Calculated properties

Calculations on Sm₂LaCs₃S₆ [C2/m, monoclinic] with r2SCAN+rVV10 yield a ΔE_f of -2.2 eV atom⁻¹.